compound	space group	case	method	remark	result
Ca₃Au₂Zn	P4/mmm	-	r²SCAN	-	density of states at the Fermi level 0.70 per eV per atom
Mg₉InBi₂	P4/mmm	-	r²SCAN	-	C11 70.2 GPa; C12 30.4 GPa; C13 29.9 GPa; C33 72.5 GPa; C44 19.4 GPa; C66 23.7 GPa
LaRh₂GaSi	I4mm	-	r²SCAN	-	⟨q_Bader⟩(La) 1.59 e; ⟨q_Bader⟩(Rh) -0.94 e; ⟨q_Bader⟩(Ga) 0.02 e; ⟨q_Bader⟩(Si) 0.28 e
weberite-type Dy₃TaO₇	C222₁	-	r²SCAN	-	electron band mass 1.60 m_e
PrSCl	P2₁/c	-	HSE	4f levels left out	computed Eg (direct) 3.73 eV
W₃Te₂Se₄	P3m1	-	r²SCAN+rVV10	-	upper bound to the double-well depth of the polar distortion 44.9 meV per atom; energy difference ΔE (non-polar reference minus polar structure) 44.9 meV per atom
Sc₄AlN₅	I4/m	Vac_{Sc}⁰, periodic cell with 30 atoms	WC	doubtful	net spin magnetization integrated over the cell 1.026 μB
β-Al₁.₅In₀.₂₅Ga₀.₂₅O₃/β-Al₁.₂₅In₀.₂₅Ga₀.₅O₃ interface on β-Ga₂O₃(010)	-	-	a dielectric-dependent hybrid + spin-orbit coupling	-	conduction band offset Ec(β-Al₁.₂₅In₀.₂₅Ga₀.₅O₃) − Ec(β-Al₁.₅In₀.₂₅Ga₀.₂₅O₃) -0.210 eV; computed band gap of β-Al₁.₅In₀.₂₅Ga₀.₂₅O₃ 6.176 eV; computed band gap of β-Al₁.₂₅In₀.₂₅Ga₀.₅O₃ 5.919 eV